crystal, symmetry, system, functional, remark, result
Ge2La2Ni, C2/m, -, DFT-r2SCAN, -, absorptive part of the interband relative permittivity at 0.5 eV 47; absorptive part of the interband relative permittivity at 0.75 eV 28; absorptive part of the interband relative permittivity at 1 eV 23; absorptive part of the interband relative permittivity at 1.25 eV 21; absorptive part of the interband relative permittivity at 1.5 eV 19; absorptive part of the interband relative permittivity at 2 eV 15
FeNb2V, P4/mmm, -, DFT-r2SCAN, -, Nb–Fe nearest-neighbor distance 2.69 angstrom; Nb–V nearest-neighbor distance 2.69 angstrom
TaPb2CGe2, I-4m2, -, DFT-HSE06, -, minimum optical phonon frequency ω_min at the Γ point (imaginary modes negative) -51.00 cm⁻¹
Mn5As, Cmmm, -, DFT-r2SCAN, -, mean interband ε″ (800–2500 nm) 30
Ca4SSe3, P2/c, -, r2SCAN+rVV10, -, bulk modulus K 56 GPa
BaO8S2Sr, P-3m1, -, DFT-r2SCAN, -, hole eff. mass (ab plane) 2.1 mₑ
BCoV, Cmcm, -, DFT-r2SCAN, -, number of electrons in occupied 3d states per V atom 3.9; band center ε_3d − E_F of occupied V states -2.82 eV; number of electrons in occupied 3d states per Co atom 7.7; band center ε_3d − E_F of occupied Co states -3.08 eV; number of electrons in occupied 2p states per B atom 2.7; band center ε_2p − E_F of occupied B states -5.11 eV
4H-CSi, P6_3mc, P–vacancy defect pair (P_{C}–v_{Si}), DFT-r2SCAN, P_C–v_Si can rearrange into a lower defect, triple acceptor level (-2/-3) above E_v 2.45 eV
HoTi2Ga4, I4/mmm, -, DFT-r2SCAN, -, θ_CW without 4f moments 263 K
TaNi9Si2, P4/mmm, -, DFT-r2SCAN, -, "abs. cross section per particle volume (small sphere in water, 400–700 nm) 13 μm²/μm³; abs. cross section per particle volume (small sphere in water, 700–1350 nm) 2.6 μm²/μm³"
CuGaNiZn, P4mm, -, DFT-r2SCAN, -, main component V_zz of the EFG tensor at Ga -0.64 ×10²¹ V/m²; (V_xx − V_yy)/V_zz at the Ga site 0.00; modulus of the gallium nuclear quadrupole coupling e²Qq/h 2.66 MHz; highest NQR transition frequency for Ga 1.33 MHz
InSSeTl, R3m, "temperature: 300, bands: hse06, carriers: electrons, doping: 19", perturbation theory (r2SCAN), -, high-frequency dielectric constant ε_∞ used in the AMSET calculation 9.9
wurtzstannite Cu2Se4SiZn, -, Mg atom occupying a Cu lattice site (Mg_{Cu}), DFT-HSE06, -, donor level (+1/0) above E_v 1.73 eV; donor level (+1/0) below E_c 0.02 eV
Cu2O5Y2, Pna2_1, -, DFT-r2SCAN, -, hole effective mass along a 11 mₑ; hole effective mass along the c axis 11 mₑ; hole mass along the b-axis 17 mₑ
Co3FeTi2, P-3m1, -, DFT-r2SCAN, -, Ti 3d PDOS at E_F (states/eV/Ti atom) 0.69; Fe 3d PDOS at E_F (states/eV/Fe atom) 0.30; Co 3d PDOS at E_F (states/eV/Co atom) 0.18
RhSbSc, F-43m, -, PBEsol+SOC, -, phonon energy at 50% accumulation of the 77 K electrical resistivity 16 meV
GeO6PdRu, P4_2nm, -, DFT-r2SCAN, -, Weiss constant θ -90 K
Mn3Sn, Pm-3n, -, PET-OMat-S (machine-learned potential), not the ground state, formation energy per atom 0.2 eV/atom
Co5Ga6, Immm, "(001) surface, ending in Co over CoGa2", DFT-r2SCAN, -, electron work function 4.5 eV
GeSe(100)/CaPtF6(10-11) stack, -, -, r2SCAN+rVV10 with HSE06 band edges, -, valence band offset (GeSe relative to CaPtF6) 3.28 eV; conduction band offset (GeSe relative to CaPtF6) -0.03 eV
NbNi8, I4/mmm, -, DFT-r2SCAN, -, magnetic moment per atom 0.3 Bohr magnetons per atom
Ag2GaS4Sc, I-4, temp. 300 K, DFT-r2SCAN, -, a-axis lattice thermal conductivity 0.67 W/(m·K); phonon thermal conductivity along b 0.67 W/(m·K); lattice thermal conductivity along [001] 0.57 W/(m·K)
Bi2LiS6Ta, R3, -, DFT-r2SCAN, -, energy above the convex hull 29 meV per atom; E_coh per atom 3.99 eV/atom; theoretical density 5.66 g/cm^3; ΔE_f with SOC -0.735 eV/atom
BiCsSe2, R-3m, -, r2SCAN+rVV10, -, electron effective mass in the ab plane 0.16 mₑ; m_e* along c 1.2 mₑ